{"compound": "MgAl2Te4", "space_group": "I-42m, No. 121", "system": "at 600 K", "method": "r2SCAN+rVV10", "intragrain lattice thermal conductivity along a for a grain size of 100 nm [W/(m K)]": 3.2, "b-axis lattice thermal conductivity of a single 100 nm grain [W/(m K)]": 3.2, "lattice thermal conductivity along the c axis within a single 100 nm grain [W/(m K)]": 1.2}
{"compound": "Mn2FeZnC", "space_group": "P4/mmm, No. 123", "method": "DFT-r2SCAN", "Fe–C nearest-neighbor distance [Å]": 1.88, "Mn–C nearest-neighbor distance [Å]": 1.99, "Mn–Zn nearest-neighbor distance [Å]": 2.74}
{"compound": "CaLa5", "space_group": "P4/mmm, No. 123", "method": "r2SCAN+SOC", "density of states N(E) averaged over approximately EF ± 0.2 eV [states/eV per atom]": 1.484}
{"compound": "baddeleyite-type HfO2", "system": "Zr_{Hf}–Ta_{Hf}", "method": "PBE0", "binding energy of the complex (Ta_{Hf}^+1 + Zr_{Hf}^0 -> (Ta_{Hf}-Zr_{Hf})^+1, > 0 is attractive) [eV]": 0.01, "binding energy of the complex (Ta_{Hf}^0 + Zr_{Hf}^0 -> (Ta_{Hf}-Zr_{Hf})^0, > 0 is attractive) [eV]": 0.01, "binding energy of the complex (Ta_{Hf}^-1 + Zr_{Hf}^0 -> (Ta_{Hf}-Zr_{Hf})^-1, > 0 is attractive) [eV]": 0.03}
{"compound": "Pb2MgSn2Se5", "space_group": "R-3m, No. 166", "method": "DFT-HSE06", "theoretical smallest direct gap [eV]": 0.460}
{"compound": "Pu4SeS3", "space_group": "Pm-3m", "system": "+0.8% biaxial strain in the (001) plane", "method": "HSEsol", "net magnetization [μB per atom]": 2.93}
{"compound": "ScRh2Zn", "space_group": "P4/mmm", "method": "DFT-r2SCAN", "lightness in the CIE L*a*b* color space": 75, "color coordinate a*": -1, "color parameter b*": -2, "C* (CIELAB color)": 2}
{"compound": "Mo3RuBe8", "space_group": "P3m1, No. 156", "method": "DFT-r2SCAN", "interband part of Im ε(ω) at a photon energy of 0.5 eV": 73, "interband part of Im ε(ω) at a photon energy of 0.75 eV": 65, "interband part of Im ε(ω) at a photon energy of 1 eV": 44, "interband part of Im ε(ω) at a photon energy of 1.25 eV": 38, "interband part of Im ε(ω) at a photon energy of 1.5 eV": 32, "interband part of Im ε(ω) at a photon energy of 2 eV": 26}
{"compound": "LaWMoSi2C", "space_group": "Pmmm", "method": "DFT-r2SCAN", "σ_abs/V for a small spherical nanoparticle in water at λ = 400–700 nm [μm²/μm³]": 13, "σ_abs/V for a small spherical nanoparticle in water at λ = 700–1350 nm [μm²/μm³]": 4.9}
{"compound": "Ge2OF5", "space_group": "C2/m", "method": "r2SCAN shifted to the HSE06 gap", "direct optical absorption onset E_onset at 1 μm⁻¹ [eV]": 5.77, "theoretical onset energy in excess of the band gap Eg [eV]": 0.59, "direct optical absorption onset E_onset at 10 μm⁻¹ [eV]": 6.22, "absorption coefficient at 589 nm from direct transitions [per μm]": 0.00, "maximum theoretical PV efficiency for a 0.5-micrometer-thick absorber (direct absorption only) [%]": 0.0}
{"compound": "Al3BP3Sb", "space_group": "P3m1", "system": "at 6 GPa", "method": "DFT-HSE06", "volume per atom [Å3/atom]": 18.9}
{"compound": "Hf2GaC", "space_group": "R3m, No. 160", "method": "DFT-r2SCAN", "electrical resistivity at 300 K [μΩ·cm]": 19.7}
{"compound": "Nb4SSe6Te", "space_group": "Cm, No. 8", "method": "rev-vdW-DF2", "heat of formation [eV per atom]": -0.85}
{"compound": "La3MnAlS7", "space_group": "P63", "method": "DFT-r2SCAN", "sum of the elastic compliance constants s11 and s12 at 0 K [1/TPa]": 12.3, "elastic compliance S13 at 0 K [1/TPa]": -8.60, "elastic compliance S33 at 0 K [1/TPa]": 27.1}
{"compound": "SrMg3Pd2", "space_group": "P6/mmm, No. 191", "method": "DFT-r2SCAN", "Pd 4d PDOS per atom integrated over occupied states": 9.7, "band center ε_4d − EF of occupied Pd states [eV]": -3.03}
{"compound": "LaOBr(001)/Cu3NbSe4(100) interface", "method": "r2SCAN+rVV10", "smallest cross-interface atomic separation [Å]": 2.47}